Compound & Symmetry & Method & Result \\
\hline
Zr₂Al₄C₅ & R-3m, #166 & DFT (r2SCAN) & conventional cell volume (hexagonal axes, 33 atoms) 396.7 Å³ \\
WMo2Si6 & C222 & PET-OMAD-S (machine-learned potential) & conventional cell volume 238.5 Å³; number of atoms in the cell 18 \\
Ti3VSn2 & P-6m2 & DFT (r2SCAN) & conventional cell volume (Z = 1) 108.8 Å³ \\
PbHg₇SSe₇ & P3m1, #156 & r²SCAN+SOC & conventional cell volume (16 atoms) 478.8 Å³ \\
ordered Sr₀.₅Ca₀.₅PdP & Pmm2, #25 & DFT (PBEsol) & conventional cell volume 122.6 Å³; number of atoms in the cell 6; volume per atom 20.44 Å³ \\
zinc-blende GaAs & F-43m & AM05 & conventional cell volume 185.4 Å³; number of atoms in the cell 8 \\
Ag₁₂AuIn₃ & P4/mmm, #123 & DFT (PBEsol) & conventional cell volume 279.4 Å³; number of formula units Z 1 \\
CdZnTe₂ & Pmm2, #25 & DFT (PBEsol) & conventional cell volume 371.1 Å³; number of formula units Z 3 \\
TiGeSi₂C₂Sn₂ & P3m1, #156 & SevenNet-l3i5 (machine-learned potential) & conventional cell volume 152.9 Å³; number of atoms in the cell 8; volume per atom 19.11 Å³ \\
SrCd₂As₂O₈ & R-3, #148 & DFT (r2SCAN) & conventional cell volume (hexagonal axes) 497.4 Å³; number of formula units Z 3 \\
Np₂CmO₆ & P-3m1, #164 & DFT (r2SCAN) & conventional cell volume 119.8 Å³; number of atoms in the cell 9; volume per atom 13.31 Å³ \\
Na₂TiTeO₆ & R-3, #148 & hybrid DFT (HSE06) & conventional cell volume (hexagonal axes) 327.6 Å³; number of atoms in the cell 30 \\